DFT results

Li2Al2SeSCl4 (P-1, No. 2) by hybrid DFT (HSE06) => calculated direct gap Eg^dir 4.55 eV
MnF3 (C2/c) by hybrid DFT (HSE06) => calculated direct gap Eg^dir 2.34 eV, calculated density 3.40 g/cc; vs experiment: density 3.701 g/cm³ (monoclinic, VF3 type, powder, 291 K, X-ray diffraction)
LaCrOSe (P4/nmm, No. 129) by hybrid DFT (HSE06) => calculated direct gap Eg^dir 1.60 eV
SiBr2 (Pnma, No. 62) by hybrid DFT (HSE06) => calculated direct gap Eg^dir 2.65 eV